DFT results

formula	symmetry	functional	volume of the unit cell [Å³]	number of atoms in the cell
K₃AsSe₃	P2₁3, No. 198	r2SCAN+rVV10	895.2	28